| Crystal | Symmetry | Theory | O vacancy formation energy E_vac at the surface [eV] |
|---|---|---|---|
| Ca2Mo3O8 | P-1 | r2SCAN+U | 4.60 |